{"formula": "Ca3Cu7Ga2", "sg": "R-3m, #166", "xc": "r²SCAN", "imaginary dielectric function ε2 (interband only) at 0.5 eV": 167, "imaginary dielectric function ε2 (interband only) at 0.75 eV": 77, "imaginary dielectric function ε2 (interband only) at 1 eV": 39, "imaginary dielectric function ε2 (interband only) at 1.25 eV": 25, "imaginary dielectric function ε2 (interband only) at 1.5 eV": 18, "imaginary dielectric function ε2 (interband only) at 2 eV": 12}